Formula & Space group & System & Method & Remark & Result \\
\hline
CrNbSe$_{4}$S & P2$_{1}$/m, No. 11 & at 300 K & r²SCAN+rVV10 & - & median speed (heat carriers along the worst direction) 1.1 km/s; median lifetime (heat carriers along the worst direction) 50 ps \\
Li$_{4}$SnSb$_{2}$ & R-3m, No. 166 & - & r2SCAN & - & formation energy -0.51 eV per atom \\
KMgCuS$_{2}$ & P2/c, No. 13 & at 1.5 GPa & PET-OMAD-S (machine-learned potential) & - & lowest optical phonon at the zone centre (negative if imaginary) -38.03 cm⁻¹ \\
Ag(AsF6)F & Imma & - & r²SCAN shifted to the HSE06 gap & - & calculated onset above band gap 0.00 eV; onset of direct absorption at 10 per μm 3.04 eV; direct absorption at 589 nm 0.00 per μm; efficiency of an ideal solar cell 0.5 μm thick by direct absorption 3.4 % \\
high-temperature lanthanum orthoborate & - & interstitial O ($\mathrm{O_{i}}$) & HSE06 & - & transition level above valence band (+1/0) 0.47 eV; transition level below conduction band (+1/0) 5.78 eV; transition level above valence band (0/-2) 1.97 eV; transition level below conduction band (0/-2) 4.28 eV \\
ZrTiCuAu & P4mm, No. 99 & - & r2SCAN & - & formation energy -0.32 eV per atom \\
Pt1.5Pd0.5Al3 & P-3m1 & random alloy & r2SCAN & - & formation energy -1.01 eV per atom \\
CaMgIn$_{4}$S$_{8}$ & R3m, No. 160 & electron transport & HSE06 with spin–orbit coupling & - & highest power factor over relaxation time (300 K) 1.6 ×10¹⁰ W/(m K² s); highest power factor over relaxation time (600 K) 4.3 ×10¹⁰ W/(m K² s); highest power factor over relaxation time (900 K) 7.6 ×10¹⁰ W/(m K² s) \\
monoclinic AlNbO$_{4}$ (20-1) on top of trigonal La$_{2}$O$_{3}$ (01-11) & - & - & r²SCAN+rVV10 with HSE06 band edges & - & valence offset (film less substrate) -0.20 eV; conduction offset (film less substrate) -0.35 eV \\
I4/m Ti5Te4(100) on Cm ScAl3N4(010) [wurtzite (11-20)] & - & - & r²SCAN+rVV10 & this method failed a lab check: work of separation & work of separation 0.55 J/m² \\
Cu$_{2}$ScCrO$_{4}$ & P-3m1, No. 164 & - & HSE06 & - & calculated band gap 3.11 eV \\
ordered ZnGe$_{0.5}$Si$_{0.5}$P$_{2}$ & I-4, No. 82 & H at an interstitial site ($\mathrm{H_{i}}$), in the growth that favours it most & r²SCAN with HSE06 band edges & - & formation energy with Fermi level at valence band top (charge +1) 0.79 eV; formation energy with Fermi level at valence band top (charge -1) 3.28 eV \\
NdScO3 & Pnma & - & SCAN & - & elastic constant C33 305 GPa; elastic constant C44 91.0 GPa; elastic constant C66 107 GPa \\
Hf2SnC MAX phase & P63/mmc & - & r2SCAN & metallic, and in good metals electrons carry most of the heat & electronic thermal conductivity by Wiedemann Franz at 300 K 47 W/(m K); bulk over shear modulus 1.58; longitudinal sound speed 4.83 km/s; transverse sound speed 2.83 km/s; mean sound speed 3.14 km/s; Debye temperature 361 K; minimum lattice thermal conductivity 0.87 W/(m K) \\
C$_{4}$H$_{4}$BrN$_{2}$O$_{3}$Rb & P2$_{1}$/c, No. 14 & - & r²SCAN+rVV10 & - & elastic constant (C44) 7.0 GPa; elastic constant (C55) 7.6 GPa; elastic constant (C66) 14.7 GPa; elastic constant (C15) -5.3 GPa; elastic constant (C25) -1.9 GPa; elastic constant (C35) 0.3 GPa \\
CaLaIr$_{2}$Al & Imm2, No. 44 & - & r2SCAN & - & reflectance (450 nm) 44 %; reflectance (550 nm) 45 %; reflectance (633 nm) 49 %; reflectance (650 nm) 50 % \\
cubic ScS (100)/FeB-type ZrGe (010) junction & - & - & r²SCAN+rVV10 & - & work of separation 1.48 J/m²; shortest distance across 2.71 Å; contact potential -0.615 eV \\
ordered AgGe$_{0.5}$Si$_{0.5}$Te$_{2}$ & Fmm2, No. 42 & - & r²SCAN+rVV10 & - & energy above hull 72 meV/atom; cohesive energy 3.16 eV/atom; density 5.74 g/cm³; formation energy with spin-orbit coupling -0.001 eV/atom \\
PdPt$_{8}$In$_{2}$ & Immm, No. 71 & - & r2SCAN & - & field gradient Vzz (Pd) -1.22 ×10²¹ V/m²; quadrupole coupling size (Pd) 19.4 MHz; highest NQR line (Pd) 5.79 MHz; field gradient Vzz (In) -7.51 ×10²¹ V/m²; field gradient's asymmetry (In) 0.03 \\
CuBiO$_{3}$ & - & (100) slab, about 10 Å thick (on the ordered crystal's own axes), with Sb for the outermost Bi & PBEsol & - & density of states within about 0.2 eV of the Fermi level 0.363 states/eV per atom \\
Ag$_{5}$Mn$_{2}$F$_{12}$ & C2/m, No. 12 & - & r²SCAN with spin–orbit coupling & - & spin magnetisation 0.30 T \\
monoclinic hafnium(IV) oxide & - & Ba-Si pair ($\mathrm{Ba_{Hf}}$–$\mathrm{Si_{Hf}}$) & PBE0 & the host may rearrange around Ba_Hf–Si_Hf(0); the host may rearrange around Ba_Hf(0) & binding energy (positive if they attract) (Ba_Hf(0) + Si_Hf(0) → Ba_Hf–Si_Hf(0)) 2.07 eV \\
ordered CrTe$_{0.5}$Se$_{0.5}$ & P-6m2, No. 187 & (10-10)-oriented surface & r2SCAN & - & surface energy 0.51 J/m² \\
Na3HgBiO & Cmcm & (001) surface & r2SCAN & - & surface energy 0.33 J/m² \\